Formula & Symmetry & System & Functional & Result \\
\hline
Cr2GaN & R3m & no spin & vdW-DF-C09 & mean density of states in a window of roughly ±0.4 eV centred on E_F 1.052 states/eV per atom \\
Ba2Mg3Ag & R-3m & neutral Ag vacancy, 24-atom cell & MS2 & mean density of states in a window of roughly ±0.4 eV centred on E_F 0.879 states/eV per atom \\
PtTi3C2 & P6_3/mmc & substitutional B impurity at the C site, 1 in 16 & DFT (PBEsol) & mean density of states in a window of roughly ±0.4 eV centred on E_F 0.543 states/eV per atom \\
ordered Hf0.25Zr0.75C & Pm-3m & - & DFT-LDA & mean density of states in a window of roughly ±0.4 eV centred on E_F 0.156 states/eV per atom \\
Al2PAs & P-3m1 & - & r2SCAN meta-GGA & mean density of states in a window of roughly ±0.4 eV centred on E_F 0.163 states/eV per atom \\
Ga4Ta3 & Immm & - & r²SCAN+SOC & mean density of states in a window of roughly ±0.4 eV centred on E_F 0.424 states/eV per atom \\
Pt4TiS3Se7 & Cm & substitutional Sb impurity at the Se site (site 5 of 7), 14.3% Sb & r²SCAN+D3(BJ) & mean density of states in a window of roughly ±0.4 eV centred on E_F 0.210 states/eV per atom \\
Al6Fe & Cmcm & substitutional Pt impurity at the Fe site, 1 in 4 & WC & mean density of states in a window of roughly ±0.4 eV centred on E_F 0.370 states/eV per atom \\
Nb2MoReSe8 & Pmm2 & neutral Re-on-Nb antisite (site 2 of 2), 24-atom cell & rVV10 & mean density of states in a window of roughly ±0.4 eV centred on E_F 0.403 states/eV per atom \\
AgCu7P4 & P-43m & - & DFT (PBEsol) & mean density of states in a window of roughly ±0.4 eV centred on E_F 0.395 states/eV per atom; highest zone-center phonon frequency of the computed cell 367.0 cm^-1; ΔH_mix relative to Cu2P (Fm-3m) and Ag2P (Fm-3m) 29.97 meV/atom \\
Os2B3 & P63/mmc & - & BEEF-vdW & mean density of states in a window of roughly ±0.4 eV centred on E_F 0.191 states/eV per atom \\
FeIr3 & P4/mmm & - & PBEsol+SOC & mean density of states in a window of roughly ±0.4 eV centred on E_F 1.093 states/eV per atom; largest on-site spin moment 2.245 Bohr magnetons; max. abs. orbital moment on a single atom 0.104 Bohr magnetons \\
VTi2Si3 & Amm2 & neutral Si vacancy (site 2 of 3), 36-atom cell & r²SCAN+D3(BJ)-ATM & mean density of states in a window of roughly ±0.4 eV centred on E_F 0.650 states/eV per atom \\
HfIr2In & I4/mmm & - & r2SCAN meta-GGA & mean density of states in a window of roughly ±0.4 eV centred on E_F 0.202 states/eV per atom \\
Pd5Zr3 & P4/mmm & neutral antisite Zr on the Pd sublattice (site 2 of 3), 32-atom cell & HSE03 & mean density of states in a window of roughly ±0.4 eV centred on E_F 0.565 states/eV per atom \\
Ir6Sc2B & Fm-3m & substitutional Nb impurity at the Sc site, 1 in 8 & N12 & mean density of states in a window of roughly ±0.4 eV centred on E_F 0.434 states/eV per atom \\